Computed values

Task: estimate the r2SCAN+rVV10, with independent particles result for Hg₂ZnIn₆P₇S₂ (Imm2).
Answer: 193 nm k value of the film 2.34, film RI at 193 nm 1.62 and thickness for OD 3 at 193 nm 46 nm